Simulation summary

1. SiSe2 [I-4]: DFT-HSE06 cell volume V (30 atoms) 1132 Å³, volume per atom 37.75 Å³
2. Ni₂Pt₂CoSi₄ [P3m1]: r2SCAN+rVV10 cell volume V 122.9 Å³, number of atoms in the cell 9, volume per atom 13.65 Å³
3. AlInCa₃ [Cmcm]: DFT-r2SCAN cell volume V 602.8 Å³, number of formula units Z 4
4. zinc-blende InP [F-43m]: MS2 cell volume V 205.9 Å³, number of formula units Z 4